Simulation summary

crystal, case, method, remark, result
O_i at the PtSi(110)/Si(111) interface, 1.3×10¹⁴ cm⁻², DFT-HSE06, another sort of site lies lower; a lone dopant may differ; an idealized interface; the same calculation in r2SCAN failed its lab check, "energy relative to the main interface site (as an interstitial, in the interior of Si) 1.02 eV; energy relative to the main interface site (as an interstitial, in the interface) 0.00 eV; energy relative to the main interface site (as an interstitial, in the interior of PtSi) 3.18 eV"
Mg_Ge or Mg_Si at the Si0.5Ge0.5/Si(111) interface, 1.95×10¹⁴ cm⁻², DFT-r2SCAN, the alloy is an ordered stand-in, "energy relative to the main interface site (in place of Ge, in the second atomic layer of Si0.5Ge0.5) 0.04 eV; energy relative to the main interface site (in place of Si, in the second atomic layer of Si0.5Ge0.5) 0.00 eV; energy relative to the main interface site (in place of Ge, in the interior of Si0.5Ge0.5) 0.00 eV; energy relative to the main interface site (in place of Si, in the interior of Si0.5Ge0.5) -0.04 eV"
N in place of Ge or Si at the interface of NiSi0.5Ge0.5(010) on Si0.5Ge0.5(001), 1.62×10¹⁴ per cm², DFT-r2SCAN, another sort of site lies lower; a lone dopant may differ; an idealized interface; this method failed its lab check, "energy relative to the main interface site (as an interstitial, in the interior of Si0.5Ge0.5) 0.99 eV; energy relative to the main interface site (in place of Ge, in the interior of Si0.5Ge0.5) 1.71 eV; energy relative to the main interface site (in place of Ge, in the seventh atomic layer of Si0.5Ge0.5) 1.69 eV; energy relative to the main interface site (in place of Ge, in the third atomic layer of Si0.5Ge0.5) 1.20 eV; energy relative to the main interface site (in place of Ge, in the first atomic layer of Si0.5Ge0.5) 0.00 eV; energy relative to the main interface site (as an interstitial, in the interface) -0.29 eV"
C in place of Ge or Si at the interface of Si0.5Ge0.5 on Ge(001), 1.55×10¹⁴ per cm², DFT-HSE06, the alloy is an ordered stand-in, "energy relative to the main interface site (in place of Ge, in the interior of Ge) 0.21 eV; energy relative to the main interface site (in place of Ge, in the second atomic layer of Si0.5Ge0.5) 0.07 eV; energy relative to the main interface site (in place of Si, in the second atomic layer of Si0.5Ge0.5) 0.00 eV; energy relative to the main interface site (in place of Ge, in the interior of Si0.5Ge0.5) 0.05 eV"